DFT-r2SCAN gives Au3In2Ga (Cmcm) an unscreened plasma frequency ω_p from the r²SCAN functional of 6.91 eV, a r2SCAN resistivity of a square wire of width 8 nm at 300 K of 29.5 μΩ-cm, a phonon contribution to the electrical resistivity at 77 K (Ziman formula) of 3.76 μΩ-cm, a r2SCAN Drude scattering time τ at 300 K of 6.2 fs, a r2SCAN phonon-limited TCR at 300 K of 0.340 % per K and a resistivity anisotropy ρ_max/ρ_min (r2SCAN) of 1.17.